Calculated properties

Task: estimate the r2SCAN, against HSE06's band edges result for the Sb_O defect in LaYO2(O2) [Cm].
Answer: donor depth below Ec 4.08 eV and trap depth of the deepest defect level, relative to the nearest band edge 1.44 eV